Simulation summary

Task: estimate the HSE12 result for AgF3 (R-3c) (remark: doubtful).
Answer: volume of the conventional unit cell (hexagonal axes) 398.3 Å³ and number of atoms in the cell 24

Task: estimate the DFT (PBEsol) result for Co4 Fe2 Pd3 (No. 12).
Answer: volume of the conventional unit cell 219.6 Å³ and number of formula units Z 2

Q: What does DFT (r2SCAN) give for Ag2 Ge2 Sm1 (No. 139)?
A: The volume of the conventional unit cell (Z = 2) is 199.7 Å³.

Q: What does DFT (r2SCAN) give for Hf2NbRu3 (P4/mmm)?
A: The volume of the conventional unit cell (Z = 1) is 98.70 Å³ and the volume per atom is 16.45 Å³.